1. TlAsF6 [R-3]: r2SCAN+rVV10 cell volume (hexagonal axes) 346.3 Å³, number of formula units Z 3
2. HfV2O6 [C2/m]: PBEsol cell volume 246.3 Å³, number of atoms in the cell 18
3. Cd2MnTe3 [I-4m2]: HSEsol cell volume (12 atoms) 396.4 Å³
4. CsCuTe [P6_3/mmc]: PBEsol cell volume (6 atoms) 194.0 Å³
5. TaVCo4 [F-43m]: PBEsol cell volume (Z = 4) 278.5 Å³
6. Cs2Pa3OsO12 [R-3m]: r2SCAN cell volume (hexagonal axes) 1043 Å³, number of atoms in the cell 54
7. La6BiSe8 [Fm-3m]: PBEsol cell volume 1736 Å³, number of formula units Z 4
8. LaCuZr2N4 [Cmcm]: r2SCAN cell volume (Z = 4) 412.8 Å³, volume per atom 12.90 Å³
9. PbO [Pmn2_1]: rev-vdW-DF2 cell volume 76.29 Å³, number of atoms in the cell 4, volume per atom 19.07 Å³
10. W3V [Fm-3m]: r2SCAN cell volume 243.5 Å³, number of atoms in the cell 16
11. Rh5Be4Ge [C2/m]: r2SCAN cell volume (40 atoms) 449.6 Å³
12. 2H-SnS2 [P-3m1]: HSE06 cell volume 81.42 Å³, number of formula units Z 1